When the (021) Fe5Ir surface (No. 65) is calculated with DFT-r2SCAN, the surface energy is 2.6 J/m².

We ran DFT-HSE06 on Be2Si2C3 (P42/nmc) and found that its calculated band gap is 1.6 eV.